Computed values

formula & symmetry & functional & cell volume V [Å³] & number of atoms in the cell \\
\hline
monoclinic ZnPS3 & #12 & PET-OMat-S+D3(BJ) (machine-learned potential) & 389.2 & 20 \\